First-principles data

Q: What does DFT (r2SCAN) give for Al2AuHf6 [P-62m]?
A: The energy above the convex hull is 26 meV per atom, the E_coh per atom is 5.78 eV atom⁻¹, the DOS at the Fermi level is 0.65 per eV per atom, the γ_band is 13.86 mJ/(mol K²), the crystallographic density Dx is 11.97 g/cc and the ΔHf (incl. SOC) is -0.376 eV atom⁻¹.

Task: estimate the DFT (r2SCAN) result for RhMnSrO6 [P312].
Answer: vibrational entropy at 50 K 12.6 J/(mol K), vibrational entropy at 100 K 44.1 J/(mol K), vibrational entropy at 200 K 111.6 J/(mol K), vibrational entropy at 298 K 171.9 J/(mol K), vibrational entropy at 600 K 306.0 J/(mol K) and vibrational entropy at 1000 K 414.9 J/(mol K)

Q: What does DFT (r2SCAN) give for Sc5Mg2Rh2Pt [P4/mbm]?
A: The energy above the convex hull is 69 meV per atom, the E_coh per atom is 4.70 eV atom⁻¹, the DOS at the Fermi level is 0.88 per eV per atom, the γ_band is 20.6 mJ/(mol K²), the crystallographic density Dx is 5.49 g/cc and the ΔHf (incl. SOC) is -0.679 eV atom⁻¹.

Task: estimate the DFT (r2SCAN) result for GaNb [I4_1/amd].
Answer: energy above the convex hull 22 meV per atom, E_coh per atom 5.04 eV atom⁻¹, DOS at the Fermi level 0.25 per eV per atom, γ_band 1.18 mJ/(mol K²) and crystallographic density Dx 8.17 g/cc

Task: estimate the self-consistent phonons (a learned potential corrected by r2SCAN, on DFT's structure as the potential relaxed it when warm) result for Ta2Mo4C3N3 [Imm2] (temperature: 300).
Answer: SCPH vibrational entropy S_vib at 300 K (r2SCAN-corrected potential) 178 J/(mol K), lowest temperature of dynamical stability from SCPH with an r2SCAN-corrected MLIP 0.0 K and anharmonicity measure σ^A at 300 K without zero-point motion (SCPH, r2SCAN-corrected potential) 0.10

Task: estimate the PBEsol+DMFT result for Ta4NbW [P4/mmm].
Answer: electronic heat capacity coefficient 17.112 mJ/(mol K²)

Task: estimate the DFT (r2SCAN) result for Sc6Al2N [Fm-3m].
Answer: energy above the convex hull 50 meV per atom, E_coh per atom 4.76 eV atom⁻¹, DOS at the Fermi level 0.90 per eV per atom, γ_band 19.17 mJ/(mol K²) and crystallographic density Dx 3.22 g/cc

Q: What does DFT (r2SCAN) give for Pb3NiZr5 [P6_3/mcm]?
A: The energy above the convex hull is 0.0 meV per atom, the E_coh per atom is 5.04 eV atom⁻¹, the DOS at the Fermi level is 0.84 per eV per atom, the γ_band is 17.82 mJ/(mol K²), the crystallographic density Dx is 9.63 g/cc and the ΔHf (incl. SOC) is -0.429 eV atom⁻¹.

Task: estimate the DFT (r2SCAN) result for Ca5AgAl2 [I4/mcm].
Answer: energy above the convex hull 44 meV per atom, E_coh per atom 2.76 eV atom⁻¹, DOS at the Fermi level 0.73 per eV per atom, γ_band 13.76 mJ/(mol K²) and crystallographic density Dx 2.45 g/cc

Q: What does PBEsol+DMFT give for NiCoO3 [R-3]?
A: The electronic heat capacity coefficient is 45.250 mJ/(mol K²).

Task: estimate the r2SCAN+rVV10 result for CaSb2Te4 [R-3m].
Answer: molar heat capacity at constant volume at 50 K 94.5 J/(mol K), molar heat capacity at constant volume at 100 K 144.2 J/(mol K), molar heat capacity at constant volume at 200 K 165.9 J/(mol K), molar heat capacity at constant volume at 298 K 170.8 J/(mol K), molar heat capacity at constant volume at 600 K 173.6 J/(mol K) and molar heat capacity at constant volume at 1000 K 174.3 J/(mol K)

Q: What does DFT (r2SCAN) give for Ru4Sr4O11 [Pm]?
A: The energy above the convex hull is 103 meV per atom, the E_coh per atom is 5.30 eV atom⁻¹, the DOS at the Fermi level is 0.34 per eV per atom, the γ_band is 15.4 mJ/(mol K²) and the crystallographic density Dx is 6.36 g/cc.

Task: estimate the DFT (r2SCAN) result for In3Pt12V [P4/mmm].
Answer: energy above the convex hull 0.0 meV per atom, E_coh per atom 5.48 eV atom⁻¹, DOS at the Fermi level 0.72 per eV per atom, γ_band 27.0 mJ/(mol K²), crystallographic density Dx 17.97 g/cc and ΔHf (incl. SOC) -0.446 eV atom⁻¹

Q: What does r2SCAN, harmonic give for Ga2PtDy [Cmcm]?
A: The upper edge divided by lower edge of the lowest-frequency gap in the r2SCAN phonon spectrum (set to 1 without a gap) is 1.11, the zero-point energy (r2SCAN) is 24.3 meV per atom and the DFT (r2SCAN) vibrational entropy at T = 298 K is 156.4 J/(mol K).

Q: What does r2SCAN, quasi-harmonic to first order, at constant pressure, with the electrons' part, if any give for Gd6C3Cl5 [C2/m]?
A: The Cp(300 K) from r2SCAN is 323 J/(mol K).

Task: estimate the PBEsol+DMFT result for Pt2Ag3NiIr [Cm] (lattice parameters set to IrNiCu2Ag3 values).
Answer: electronic heat capacity coefficient 29.302 mJ/(mol K²)

Task: estimate the PBEsol+DMFT result for AlTi5C2 [P-6m2] (lattice parameters set to Zr5AlC2 values).
Answer: electronic heat capacity coefficient 14.536 mJ/(mol K²)

Q: What does DFT (r2SCAN) give for YCrOTe2 [C2/m]?
A: The vibrational entropy at 50 K is 20.0 J/(mol K), the vibrational entropy at 100 K is 60.5 J/(mol K), the vibrational entropy at 200 K is 123.5 J/(mol K), the vibrational entropy at 298 K is 167.0 J/(mol K), the vibrational entropy at 600 K is 250.5 J/(mol K) and the vibrational entropy at 1000 K is 313.0 J/(mol K).

Task: estimate the r2SCAN+rVV10 result for Ba7AgSb2O2 [I4/mmm].
Answer: energy above the convex hull 41 meV per atom, E_coh per atom 4.03 eV atom⁻¹, DOS at the Fermi level 0.16 per eV per atom, γ_band 4.6 mJ/(mol K²), crystallographic density Dx 5.44 g/cc and ΔHf (incl. SOC) -1.530 eV atom⁻¹

Q: What does r2SCAN+U+rVV10 give for Cu3Tl2Br8 [C2/m]?
A: The energy above the convex hull is 92 meV per atom, the DOS at the Fermi level is 0.34 per eV per atom, the γ_band is 10.3 mJ/(mol K²), the crystallographic density Dx is 5.89 g/cc and the ΔHf (incl. SOC) is -0.498 eV atom⁻¹.

Q: What does DFT (r2SCAN) give for IrMn2Cr [P4/mmm]?
A: The energy above the convex hull is 7 meV per atom, the E_coh per atom is 4.61 eV atom⁻¹, the DOS at the Fermi level is 0.31 per eV per atom, the γ_band is 2.92 mJ/(mol K²), the crystallographic density Dx is 10.49 g/cc and the ΔHf (incl. SOC) is -0.338 eV atom⁻¹.

Task: estimate the r2SCAN, quasi-harmonic to first order, at constant pressure, with the electrons' part, if any result for AlMoFe2 [Fm-3m].
Answer: Cp(300 K) from r2SCAN 93.2 J/(mol K)

Q: What does r2SCAN, harmonic, at constant volume give for PtY16Si11 [P-4]?
A: The isochoric heat capacity at 298 K from r2SCAN harmonic lattice dynamics is 652 J/(mol K).

Q: What does DFT (r2SCAN) give for In2IrBa [Cmcm]?
A: The energy above the convex hull is 0.0 meV per atom, the E_coh per atom is 3.99 eV atom⁻¹, the DOS at the Fermi level is 0.48 per eV per atom, the γ_band is 4.48 mJ/(mol K²), the crystallographic density Dx is 8.81 g/cc and the ΔHf (incl. SOC) is -0.494 eV atom⁻¹.

Task: estimate the PBEsol+DMFT result for PtCo [R-3m] (under 9 GPa).
Answer: electronic heat capacity coefficient 40.78 mJ/(mol K²)

Task: estimate the DFT (r2SCAN) result for La7Ge3 [P6_3mc].
Answer: energy above the convex hull 0.0 meV per atom, E_coh per atom 4.61 eV atom⁻¹, DOS at the Fermi level 0.45 per eV per atom, γ_band 10.5 mJ/(mol K²) and crystallographic density Dx 6.14 g/cc

Task: estimate the PBEsol+DMFT result for In5Cu3Ni2 [P3m1].
Answer: electronic heat capacity coefficient 13.73 mJ/(mol K²)

Task: estimate the DFT (r2SCAN) result for InAg3F7 [Cm].
Answer: energy above the convex hull 37 meV per atom, E_coh per atom 3.35 eV atom⁻¹, DOS at the Fermi level 0.21 per eV per atom, γ_band 5.5 mJ/(mol K²) and crystallographic density Dx 6.02 g/cc

Q: What does DFT (r2SCAN) give for Au2YLa [P4/mmm]?
A: The energy above the convex hull is 52 meV per atom, the E_coh per atom is 4.60 eV atom⁻¹, the DOS at the Fermi level is 0.65 per eV per atom, the γ_band is 6.08 mJ/(mol K²), the crystallographic density Dx is 10.41 g/cc and the ΔHf (incl. SOC) is -0.903 eV atom⁻¹.

Task: estimate the PBEsol+DMFT result for O3-cobalt dioxide (CoO2).
Answer: electronic heat capacity coefficient 20.277 mJ/(mol K²)

Q: What does DFT (r2SCAN) give for Ti3CBi [Cmcm]?
A: The energy above the convex hull is 0.0 meV per atom, the E_coh per atom is 5.38 eV atom⁻¹, the DOS at the Fermi level is 0.57 per eV per atom, the γ_band is 6.75 mJ/(mol K²), the crystallographic density Dx is 7.49 g/cc and the ΔHf (incl. SOC) is -0.570 eV atom⁻¹.

Q: What does DFT (r2SCAN) give for Y2LaSi4 [Immm]?
A: The energy above the convex hull is 0.0 meV per atom, the E_coh per atom is 5.24 eV atom⁻¹, the DOS at the Fermi level is 0.35 per eV per atom, the γ_band is 5.88 mJ/(mol K²) and the crystallographic density Dx is 4.71 g/cc.